Simulation summary

## PbSb2O6-type CaSb2O6 (space group P-31m), antimony monovacancy
r2SCAN with HSE06 band edges results
acceptor ionization energy (0/1-): 2.63 eV
(0/1-) charge transition level below the CBM: 2.15 eV
(1-/2-) charge transition level above the VBM: 3.31 eV
(1-/2-) charge transition level below the CBM: 1.47 eV
(2-/3-) charge transition level above the VBM: 3.68 eV
(2-/3-) charge transition level below the CBM: 1.10 eV

## Ca2Zr3O8 (space group C2/m), interstitial Ca
r2SCAN with HSE06 band edges results
remark: further charges may be stable
(2+/1+) charge transition level above the VBM: 4.46 eV
(2+/1+) charge transition level below the CBM: 0.93 eV